At the r²SCAN level, Pt2RhCo5 (I4mm) shows an energy above the ground-state hull of 34 meV atom⁻¹, a cohesive energy E_c of 5.13 eV per atom, a DOS(E_F) of 0.53 per eV per atom, a γ_bare of 10.00 mJ/(mol K²), a crystallographic density D_x of 12.94 g/cc and a heat of formation with spin-orbit effects included of -0.065 eV per atom.

At the r²SCAN level, Ca12Be17O29 (F-43m) shows a phonon entropy at 50 K of 17 J/(mol K), a phonon entropy at 100 K of 128 J/(mol K), a phonon entropy at 200 K of 464 J/(mol K), a phonon entropy at 298 K of 789 J/(mol K), a phonon entropy at 600 K of 1578 J/(mol K) and a phonon entropy at 1000 K of 2256 J/(mol K).

According to r²SCAN, Zn8Sc (I4/mmm) has an energy above the ground-state hull of 89 meV atom⁻¹, a cohesive energy E_c of 1.89 eV per atom, a DOS(E_F) of 0.31 per eV per atom, a γ_bare of 6.66 mJ/(mol K²) and a crystallographic density D_x of 6.96 g/cc.

At the r²SCAN+U level, FeTiTaO6 (P42nm) shows a phonon entropy at 50 K of 9.9 J/(mol K), a phonon entropy at 100 K of 36.0 J/(mol K), a phonon entropy at 200 K of 102.6 J/(mol K), a phonon entropy at 298 K of 162.9 J/(mol K), a phonon entropy at 600 K of 297.0 J/(mol K) and a phonon entropy at 1000 K of 405.9 J/(mol K).

At the r²SCAN+rVV10 level, La2PdPtSb2 (P3m1) shows an energy above the ground-state hull of 1 meV atom⁻¹, a cohesive energy E_c of 5.40 eV per atom, a DOS(E_F) of 0.17 per eV per atom, a γ_bare of 2.40 mJ/(mol K²), a crystallographic density D_x of 9.07 g/cc and a heat of formation with spin-orbit effects included of -1.281 eV per atom.

According to r²SCAN, Y2CSe (R3m) has a C_v(50 K) of 20.8 J/(mol K), a C_v(100 K) of 53.6 J/(mol K), a C_v(200 K) of 80.4 J/(mol K), a C_v(298 K) of 89.6 J/(mol K), a C_v(600 K) of 96.8 J/(mol K) and a C_v(1000 K) of 98.8 J/(mol K).

At the r²SCAN level, Ca2Pd3PtAl4 (P-4m2) shows an energy above the ground-state hull of 44 meV atom⁻¹, a cohesive energy E_c of 4.52 eV per atom, a DOS(E_F) of 0.47 per eV per atom, a γ_bare of 11.0 mJ/(mol K²), a crystallographic density D_x of 6.19 g/cc and a heat of formation with spin-orbit effects included of -0.859 eV per atom.

According to PBEsol+DMFT, PdPtSi (F-43m) has a γ of 3.219 mJ/(mol K²).

At the r²SCAN level, L12 Pd3Fe shows a phonon entropy at 50 K of 14.0 J/(mol K), a phonon entropy at 100 K of 48.8 J/(mol K), a phonon entropy at 200 K of 105.2 J/(mol K), a phonon entropy at 298 K of 142.4 J/(mol K), a phonon entropy at 600 K of 210.4 J/(mol K) and a phonon entropy at 1000 K of 260.8 J/(mol K).

According to PBEsol+DMFT, NiHf3Ge2 (100) (Pnma) (d_slab = 10.6 Å) has a γ of 9.714 mJ/(mol K²).

At the r²SCAN level, Sn2Al2La5 (Cmce) shows an energy above the ground-state hull of 85 meV atom⁻¹, a cohesive energy E_c of 4.32 eV per atom, a DOS(E_F) of 0.67 per eV per atom, a γ_bare of 14.22 mJ/(mol K²), a crystallographic density D_x of 5.52 g/cc and a heat of formation with spin-orbit effects included of -0.613 eV per atom.

According to PBEsol+DMFT, PdIr5 (Pm) (pressure: 4 GPa) has a γ of 17.892 mJ/(mol K²).